Calculated properties

ScHfCu$_{2}$ [P4/mmm, #123]; rev-vdW-DF2; unit cell volume (Z = 1) 67.58 Å³
KCuAl$_{2}$Te$_{4}$ [I4$_{1}$/acd, #142]; DFT (r2SCAN); volume of the unit cell 4260 Å³; number of atoms in the cell 128; volume per atom 33.28 Å³
AuNb4P2S20 [C2/c]; r2SCAN+rVV10; cell volume V (Z = 4) 2416 Å³
VTaCSe2 [P3m1]; rVV10; conventional cell volume (Z = 1) 83.26 Å³